Calculated properties

- W3AlC2 (tungsten aluminum carbide) [P63/mmc]: DFT-PBEsol volume of the unit cell (12 atoms) 147.8 Å³
- Al5N3As2 [C2]: hybrid DFT (HSE06) unit cell volume (Z = 2) 284.7 Å³
- MnRuP4 [P2/m]: MACE-MPA-0 (machine-learned potential) cell volume 83.87 Å³, number of formula units Z 1
- intermetallic NiPd [P-3m1]: DFT (LDA) cell volume V 73.75 Å³, number of atoms in the cell 6
- wurtzite ZnTe [P63mc]: AM05 unit cell volume (Z = 2) 113.0 Å³
- calomel (HgCl): DFT-PBE unit cell volume (8 atoms) 251.7 Å³
- foordite (SnNb2O6): hybrid DFT (HSE06) cell volume 467.3 Å³, number of atoms in the cell 36
- TlGe3SbTe5 [R3m]: HSEsol conventional cell volume (hexagonal axes) 862.5 Å³, number of atoms in the cell 30, volume per atom 28.75 Å³
- intermetallic Ni5Cu3 [Cmmm]: DFT-PBEsol volume of the conventional unit cell (16 atoms) 170.8 Å³
- intermetallic Ba4ZnAg2Al [Cm]: DFT-PBEsol volume of the conventional unit cell (Z = 4) 1096 Å³
- Cd2HgS2Te [Imm2]: DFT (LDA) unit cell volume (12 atoms) 320.0 Å³
- Y2PN [P4/mmm]: DFT (r2SCAN) unit cell volume 76.10 Å³, number of formula units Z 1
- CeTe (cerium telluride) [Cmcm]: DFT-PBE unit cell volume 249.4 Å³, number of formula units Z 4
- Ni12Sn3Te2 (nickel tin telluride) [I4mm]: DFT (r2SCAN) cell volume (Z = 2) 471.9 Å³, volume per atom 13.88 Å³
- SnSi2O6 [C222]: DFT-PBEsol unit-cell volume (Z = 2) 291.7 Å³
- CsYCu2P2 (cesium yttrium copper phosphide) [P-3m1]: BEEF-vdW unit cell volume 135.0 Å³, number of formula units Z 1
- CdMg4S3Se2 [R3m]: DFT (LDA) cell volume V (hexagonal axes) 721.6 Å³, number of formula units Z 3
- SiGe9 [R3m]: GFN1-xTB (tight binding) unit cell volume (hexagonal axes) 723.4 Å³, number of formula units Z 3
- intermetallic Y2Pt6Ga [C2/m]: DFT (r2SCAN) unit cell volume (18 atoms) 324.9 Å³, volume per atom 18.05 Å³
- Au3GaSbBi [P21/m]: DFT-PBEsol cell volume (Z = 2) 259.1 Å³, volume per atom 21.60 Å³
- Na2Cd3Te4 [P-43m]: AM05 unit cell volume (9 atoms) 302.9 Å³
- Ti2AlN (titanium aluminum nitride) [R3m]: PET-OMat-S (machine-learned potential) unit cell volume (hexagonal axes, 12 atoms) 159.5 Å³, volume per atom 13.29 Å³
- Cs3H2F [Cmmm]: DFT (r2SCAN) cell volume V 720.3 Å³, number of formula units Z 4
- NaCl-type TlBr: PET-OMAD-S (machine-learned potential) volume of the unit cell (Z = 4) 281.9 Å³
- C7H7Cl2N [P21/c]: r2SCAN+rVV10 cell volume (Z = 4) 722.8 Å³
- chalcopyrite LiInTe2: r2SCAN+rVV10 cell volume V (16 atoms) 522.9 Å³
- pyrophanite (MnTiO3) [R-3]: r2SCAN+D4 unit cell volume (hexagonal axes, 30 atoms) 319.8 Å³
- intermetallic Sc2Ru3Sn [Cmmm]: OFR2 conventional cell volume (12 atoms) 193.1 Å³
- TlGa2AsSe6 [P1]: r2SCAN+rVV10 volume of the unit cell 266.4 Å³, number of atoms in the cell 10
- Pb2Ti3O8 (lead titanium oxide) [C2/m]: r2SCAN+rVV10 unit cell volume 354.1 Å³, number of formula units Z 2, volume per atom 13.62 Å³
- antifluorite Mg2Ge [Fm-3m]: DFT-PBE cell volume (Z = 4) 264.6 Å³
- V3S2 (vanadium sulfide) [R32]: PET-OMat-S (machine-learned potential) unit cell volume (hexagonal axes) 215.7 Å³, number of atoms in the cell 15